First-principles data

With DFT (r2SCAN), we obtain for YMg2 Laves phase (remark: without LO-TO splitting) a highest-frequency Γ mode without LO–TO splitting of 324 cm^-1.
Calculations on Ba2LaTaO6 (C2/m) with DFT (r2SCAN) yield a m_h at 16° to the (100) plane normal of 2.3 m_0, an effective mass of holes at 16° to the c-axis of 2.5 m_0 and a hole eff. mass (b direction) of 4.5 m_0.
With r²SCAN with spin–orbit coupling, we obtain for TiVBi (I4/mmm) a V orbital magnetic moment (spin quantization axis along c) of -0.021 Bohr magnetons, a Ti orbital moment for magnetization along the a axis of -0.002 Bohr magnetons and a V orbital moment for magnetization along the a axis of -0.006 Bohr magnetons.
Calculations on Ge substituting for Sn in tetragonal SnInO4 (#119) (1 of 5 replaced) with DFT (r2SCAN) yield a ΔE_sub of 0.13 eV.